First-principles data

DFT-PBEsol gives ordered YAgSe₀.₅S₁.₅ (Cm, monoclinic) a volume per atom of 23.1 Å^3/atom.
DFT-PBEsol predicts that Cu₂AgB (R3m, rhombohedral) (remark: doubtful) has a Fermi-surface average of vF of 5.616 10⁵ m/s.